DFT results

formula & space group & case & theory & remark & result \\
\hline
Mg2Sr2SiGe & #99 & -0.75% [110] uniaxial strain & DFT-r2SCAN & - & min. optical phonon freq. at Γ (imag. as negative) 96.30 1/cm \\
Ag7Se3S & #8 & - & DFT-r2SCAN & - & mean Bader basin volume V_Bader of Ag 20.4 Å^3; mean Bader basin volume V_Bader of Se 25.6 Å^3; mean Bader basin volume V_Bader of S 22.6 Å^3 \\
PbBaSe3 & #12 & - & DFT-HSE06 & - & calculated E_gap 1.06 eV \\
Rh4HfLa2Ge3 & #115 & (100) biaxial strain, ε = -2% & DFT-r2SCAN & - & average volume per atom 18.9 Å³ per atom \\
CaSn3Te4 & Cmmm & - & r²SCAN+rVV10 shifted to the HSE06 gap & - & calculated absorption onset relative to the band gap 0.18 eV; threshold energy for direct absorption of 10 per micrometer 1.15 eV; α_dir(589 nm) 73 per μm; ideal solar cell efficiency for a 0.5 μm thick absorber with direct absorption only 8.4 % \\
GaMo2Ti3 & #65 & - & DFT-r2SCAN & - & electronic DOS at the Fermi energy 0.91 per eV per atom \\
Ni2TaMg & #123 & - & DFT-r2SCAN & - & shear modulus 50.3 GPa; E 133 GPa; ν 0.33; density 9.64 g/cm³; bulk modulus (K) 126 GPa; universal anisotropy index (5G_V/GR + KV/KR − 6) 1.9 \\
Sr2V0.467Rh0.533O4 & #139 & randomly substituted solid solution & r²SCAN+U & - & formation energy from the elements -2.66 eV/atom \\
VAl2MgO6 & #1 & - & r²SCAN+U & without LO-TO splitting & highest phonon wavenumber at q = 0 (without LO–TO splitting) 733 1/cm \\
In2Au3Ag2 & #12 & - & DFT-r2SCAN & - & N(EF) with SOC 0.29 per eV per atom \\
Sn6As2TeSe3 & #12 & - & r²SCAN+rVV10 & - & ρλ along the worst axis 24.2 ×10⁻¹⁶ Ω m² \\
C7H3N2NaO6 & #152 & - & r²SCAN and r²SCAN+rVV10 & signs depend on the cell's orientation & electronic contribution to the Pockels coefficient r11 -1.10 pm/V; electronic contribution to the Pockels coefficient r41 0.00 pm/V \\
C10H7Br3N2O & #2 & - & r²SCAN+rVV10 & - & hydrostatic pressure coefficient of the energy gap -91.4 meV/GPa; calculated band gap volume deformation potential 1.19 eV; calculated aV (lowest direct gap) 1.11 eV; bulk modulus (K) 13.0 GPa \\
Ga2InRu6Nb3 & #71 & - & PET-OMAD-S (machine-learned potential) & - & bulk modulus K 227 GPa \\
(011)-oriented Bi2Te4O11 surface & #14 & outermost layer O, subsurface BiTeO, O and TeO & DFT-r2SCAN & - & energy of the lowest unoccupied surface state below the CBM 0.35 eV; half the trace of the surface stress tensor (tensile positive) 0.4 N/m \\
(100)-oriented cubic calcium titanate surface & #221 & outermost layer CaO, subsurface TiO2, from the bulk band edges & DFT-HSE06 & - & surface ionization potential 5.29 eV \\
Pd5Mg & #65 & - & DFT-r2SCAN & - & bulk modulus K 157 GPa \\
Cs2MgPu2Se6 & C2/m & - & r²SCAN+rVV10 & - & net magnetization 0.73 Bohr magnetons per atom \\
Ca2Pd4Al3 & Cmce & - & DFT-r2SCAN & - & ρλ along the worst axis 22.2 ×10⁻¹⁶ Ω m² \\
KRb2Cs3I6 & #12 & - & r²SCAN+rVV10 & - & b-axis hole mass mh,b 2.7 mₑ; effective hole mass along a direction tilted 13° from the c axis 2.8 mₑ; hole mass 13° off the bc-plane normal 3.0 mₑ \\
a-SiMgOxNy (Si:Mg = 53:47, O:N = 59:41) & - & - & r²SCAN+rVV10 & a learned potential made the glass; this method failed its lab check; its conductivities tend to be low & κAF(600 K) 1.44 W/m·K \\
Zr5Te4 & #87 & 300 K & DFT-r2SCAN & - & median phonon mean free path for heat conduction 42 nm; κ-weighted median phonon speed 2.1 km/s; median heat-carrier lifetime 20 ps \\
Ba2NF(10-14) grown on Sr2ZnN2(001) & - & - & r²SCAN+rVV10 & - & ideal work of separation (W_sep) 1.22 J/m2; shortest distance across the interface 2.53 Å; interfacial dipole energy 1.21 eV \\
Al11MnY & #12 & - & DFT-r2SCAN & - & Vzz(Y) -2.35 ×10²¹ V/m²; EFG asymmetry parameter η at the Y site 0.63; Vzz(Mn) 1.53 ×10²¹ V/m²; EFG asymmetry parameter η at the Mn site 0.02; magnitude of CQ(Mn) 12.2 MHz; highest ν_NQR(Mn) 3.65 MHz \\
Au3Pd4YO12 & #204 & - & DFT-r2SCAN & - & shear modulus 51.0 GPa; E 141 GPa; ν 0.39; density 9.41 g/cm³; bulk modulus (K) 207 GPa; universal anisotropy index (5G_V/GR + KV/KR − 6) 0.41 \\
(10-11)-oriented Au4Ca3 surface & #148 & outermost layer a half layer of Au, subsurface Ca, Au and Au & DFT-r2SCAN & - & vacuum work function 3.17 eV \\
SrLa3In4 & P4/mmm & - & DFT-r2SCAN & - & Vzz(Sr) 0.23 ×10²¹ V/m²; EFG asymmetry parameter η at the Sr site 0.00; magnitude of CQ(Sr) 1.72 MHz; highest ν_NQR(Sr) 0.286 MHz; Vzz(In) 2.05 ×10²¹ V/m²; EFG asymmetry parameter η at the In site 0.66 \\
Al2AgLi3Sr2Se8 & #3 & - & DFT-PBEsol & - & formation energy from the elements -1.10 eV/atom \\
AgSeS5 & #2 & - & r²SCAN+rVV10 shifted to the HSE06 gap & - & long-wavelength index of refraction 3.15; clamped-ion dielectric permittivity ε(∞) 9.94; n(589 nm) 2.24; birefringence Δn at long wavelengths 1.272; optical anisotropy Δn (589 nm) 1.226; threshold energy for direct absorption of 1 per micrometer 0.93 eV \\
Sc2Cu2Ba4O9 & #69 & - & DFT-r2SCAN & - & highest magnetic moment on any atom 0.23 μ_B; saturation magnetic polarisation Js 0.00 T; energy of the lowest non-ferromagnetic order relative to the ferromagnetic state -4 meV per magnetic atom \\
Zn3AgMg2 & #69 & - & DFT-r2SCAN & - & σ_abs/V for a small spherical nanoparticle in water at λ = 400–700 nm 8.1 μm²/μm³; σ_abs/V for a small spherical nanoparticle in water at λ = 700–1350 nm 3.1 μm²/μm³ \\
Nb2RuIrO8 & Imm2 & - & DFT-PBEsol & - & net magnetization 0.07 Bohr magnetons per atom \\